FeRhV4 [P4/mmm, no. 123] was studied in DFT-r2SCAN, where its volume of the unit cell (6 atoms) equals 79.14 Å³.
Within DFT (LDA), VRu2IrO8 [Cmm2] is found to have a volume of the unit cell (Z = 2) of 240.6 Å³.